Computed values

Mn$_{2}$CaRbI$_{8}$ (space group P-3); r²SCAN+U+rVV10; calculated energy gap E$_{g}$ in the insulating spin channel 3.81 eV
IrLaRa$_{2}$O$_{6}$ (space group Fm-3m); r²SCAN; calculated energy gap E$_{g}$ in the insulating spin channel 3.47 eV